First-principles data

Within DFT (r2SCAN), Mo2TaV (Pmma, #51) is found to have an energy above hull of 38 meV/atom, a cohesive energy of 6.11 eV/atom, a states at Fermi level of 0.66 per eV per atom, an unenhanced Sommerfeld coefficient of 6.24 mJ/(mol K²), a density of 11.34 g/cm³ and a formation energy with spin-orbit coupling of -0.139 eV/atom.